First-principles data

We ran r²SCAN on N<sub>3</sub>PaTh<sub>2</sub> (space group C2/m, no. 12) and found that its energy above hull is 0.0 meV/atom, its cohesive energy is 7.19 eV/atom, its states at Fermi level is 0.44 per eV per atom, its unenhanced Sommerfeld coefficient is 6.24 mJ/(mol K²), its density is 12.37 g/cm³ and its formation energy with spin-orbit coupling is -1.754 eV/atom.

We ran r²SCAN+rVV10 on MnSbTe<sub>4</sub> (space group C2/m, no. 12) and found that its energy above hull is 59 meV/atom, its cohesive energy is 2.91 eV/atom, its states at Fermi level is 0.49 per eV per atom, its unenhanced Sommerfeld coefficient is 6.90 mJ/(mol K²), its density is 6.56 g/cm³ and its formation energy with spin-orbit coupling is -0.202 eV/atom.

When Cs<sub>2</sub>Ni<sub>2</sub>S<sub>4</sub>U (space group C2/m, no. 12) is calculated with r²SCAN, the energy above hull is 34 meV/atom, the cohesive energy is 4.36 eV/atom, the states at Fermi level is 0.45 per eV per atom, the unenhanced Sommerfeld coefficient is 9.45 mJ/(mol K²), the density is 5.66 g/cm³ and the formation energy with spin-orbit coupling is -1.258 eV/atom.

We ran r²SCAN on Sc2ZnSn (space group P4/mmm) and found that its energy above hull is 99 meV/atom, its cohesive energy is 3.72 eV/atom, its states at Fermi level is 0.57 per eV per atom, its unenhanced Sommerfeld coefficient is 5.36 mJ/(mol K²), its density is 5.57 g/cm³ and its formation energy with spin-orbit coupling is -0.523 eV/atom.

When Co<sub>4</sub>YZn<sub>8</sub> (space group I4/mmm, no. 139) is calculated with r²SCAN, the energy above hull is 27 meV/atom, the cohesive energy is 2.85 eV/atom, the states at Fermi level is 0.39 per eV per atom, the unenhanced Sommerfeld coefficient is 12.0 mJ/(mol K²) and the density is 7.74 g/cm³.

When La<sub>2</sub>P<sub>3</sub>Pd<sub>4</sub>Sb (space group P-4m2, no. 115) is calculated with r²SCAN, the energy above hull is 109 meV/atom, the cohesive energy is 4.67 eV/atom, the states at Fermi level is 0.54 per eV per atom, the unenhanced Sommerfeld coefficient is 12.7 mJ/(mol K²), the density is 7.92 g/cm³ and the formation energy with spin-orbit coupling is -0.972 eV/atom.

When TiVRh (space group Cmmm) is calculated with r²SCAN, the energy above hull is 16 meV/atom, the cohesive energy is 5.49 eV/atom, the states at Fermi level is 0.53 per eV per atom, the unenhanced Sommerfeld coefficient is 3.72 mJ/(mol K²) and the density is 7.76 g/cm³.

When Ba<sub>2</sub>In<sub>3</sub>Pt<sub>4</sub>Sn (space group P-4m2, no. 115) is calculated with r²SCAN, the energy above hull is 9 meV/atom, the cohesive energy is 4.53 eV/atom, the states at Fermi level is 0.50 per eV per atom, the unenhanced Sommerfeld coefficient is 11.8 mJ/(mol K²), the density is 10.29 g/cm³ and the formation energy with spin-orbit coupling is -0.774 eV/atom.

We ran r²SCAN on HfSn<sub>4</sub>Ti<sub>6</sub> (space group R-3m, no. 166) and found that its energy above hull is 14 meV/atom, its cohesive energy is 4.71 eV/atom, its states at Fermi level is 0.60 per eV per atom, its unenhanced Sommerfeld coefficient is 15.5 mJ/(mol K²), its density is 7.33 g/cm³ and its formation energy with spin-orbit coupling is -0.395 eV/atom.

When As<sub>4</sub>Sr<sub>3</sub>Ta (space group Pnma, no. 62) is calculated with r²SCAN+rVV10, the energy above hull is 67 meV/atom, the cohesive energy is 4.37 eV/atom, the states at Fermi level is 0.10 per eV per atom, the unenhanced Sommerfeld coefficient is 1.92 mJ/(mol K²), the density is 5.52 g/cm³ and the formation energy with spin-orbit coupling is -1.072 eV/atom.

We ran r²SCAN on CGaSc<sub>3</sub> (space group Pm-3m, no. 221) and found that its energy above hull is 0.0 meV/atom, its cohesive energy is 5.29 eV/atom, its states at Fermi level is 0.07 per eV per atom, its unenhanced Sommerfeld coefficient is 0.75 mJ/(mol K²) and its density is 4.04 g/cm³.

When LaCuGa (space group C2/m) is calculated with r²SCAN, the energy above hull is 29 meV/atom, the cohesive energy is 4.03 eV/atom, the states at Fermi level is 0.63 per eV per atom, the unenhanced Sommerfeld coefficient is 4.47 mJ/(mol K²) and the density is 6.99 g/cm³.

When LaNiAuGa2 (space group P4/nmm) is calculated with r²SCAN, the energy above hull is 43 meV/atom, the cohesive energy is 4.20 eV/atom, the states at Fermi level is 0.61 per eV per atom, the unenhanced Sommerfeld coefficient is 7.15 mJ/(mol K²), the density is 9.34 g/cm³ and the formation energy with spin-orbit coupling is -0.670 eV/atom.

When Ge<sub>2</sub>PtZr<sub>2</sub> (space group C2/m, no. 12) is calculated with r²SCAN, the energy above hull is 78 meV/atom, the cohesive energy is 5.91 eV/atom, the states at Fermi level is 0.35 per eV per atom, the unenhanced Sommerfeld coefficient is 4.15 mJ/(mol K²), the density is 9.57 g/cm³ and the formation energy with spin-orbit coupling is -0.941 eV/atom.

We ran r²SCAN on AgIrY<sub>4</sub> (space group F-43m, no. 216) and found that its energy above hull is 12 meV/atom, its cohesive energy is 4.91 eV/atom, its states at Fermi level is 0.96 per eV per atom, its unenhanced Sommerfeld coefficient is 13.56 mJ/(mol K²), its density is 7.05 g/cm³ and its formation energy with spin-orbit coupling is -0.490 eV/atom.

We ran r²SCAN on Cu<sub>2</sub>Si<sub>4</sub>TiZr (space group P4mm, no. 99) and found that its energy above hull is 37 meV/atom, its cohesive energy is 5.09 eV/atom, its states at Fermi level is 0.41 per eV per atom, its unenhanced Sommerfeld coefficient is 7.68 mJ/(mol K²) and its density is 5.41 g/cm³.

We ran r²SCAN on BiCa<sub>2</sub>O<sub>4</sub> (space group Pbam, no. 55) and found that its energy above hull is 42 meV/atom, its cohesive energy is 4.87 eV/atom, its states at Fermi level is 0.31 per eV per atom, its unenhanced Sommerfeld coefficient is 5.04 mJ/(mol K²), its density is 5.86 g/cm³ and its formation energy with spin-orbit coupling is -2.258 eV/atom.

We ran r²SCAN on Cu3SiS4 (space group Pmn21) and found that its energy above hull is 0.0 meV/atom, its cohesive energy is 4.05 eV/atom, its states at Fermi level is 0.63 per eV per atom, its unenhanced Sommerfeld coefficient is 11.84 mJ/(mol K²) and its density is 4.14 g/cm³.

We ran r²SCAN on Ge<sub>2</sub>InRh<sub>5</sub>Sc<sub>2</sub> (space group P4/mbm, no. 127) and found that its energy above hull is 61 meV/atom, its cohesive energy is 5.36 eV/atom, its states at Fermi level is 0.32 per eV per atom, its unenhanced Sommerfeld coefficient is 7.4 mJ/(mol K²) and its density is 8.91 g/cm³.

When Dy<sub>2</sub>Ni<sub>2</sub>Sn (space group P4/mbm, no. 127) is calculated with r²SCAN (remark: 4f levels left out), the energy above hull is 20 meV/atom, the states at Fermi level is 0.55 per eV per atom, the unenhanced Sommerfeld coefficient is 6.45 mJ/(mol K²), the density is 9.58 g/cm³ and the formation energy with spin-orbit coupling is -0.606 eV/atom.

When CoGe (space group P6/mmm, no. 191) is calculated with r²SCAN, the energy above hull is 42 meV/atom, the cohesive energy is 4.37 eV/atom, the states at Fermi level is 0.33 per eV per atom, the unenhanced Sommerfeld coefficient is 1.54 mJ/(mol K²) and the density is 8.11 g/cm³. When CoGe (Ni3Sn4 type, C2/m) is measured, the density is 8.24 g/cm³ (pycnometric).

We ran r²SCAN on Al<sub>7</sub>La<sub>2</sub>Pd (space group I4<sub>1</sub>md, no. 109) and found that its energy above hull is 0.0 meV/atom, its cohesive energy is 4.32 eV/atom, its states at Fermi level is 0.22 per eV per atom, its unenhanced Sommerfeld coefficient is 5.1 mJ/(mol K²) and its density is 4.59 g/cm³.

When Ca2MgInN (space group P4/mmm) is calculated with r²SCAN, the energy above hull is 125 meV/atom, the cohesive energy is 3.28 eV/atom, the states at Fermi level is 0.56 per eV per atom, the unenhanced Sommerfeld coefficient is 6.65 mJ/(mol K²) and the density is 3.62 g/cm³.

We ran r²SCAN on Co<sub>10</sub>CrMn<sub>4</sub>Si<sub>5</sub> (space group R-3m, no. 166) and found that its energy above hull is 0.0 meV/atom, its cohesive energy is 4.81 eV/atom, its states at Fermi level is 0.27 per eV per atom, its unenhanced Sommerfeld coefficient is 12.6 mJ/(mol K²) and its density is 7.64 g/cm³.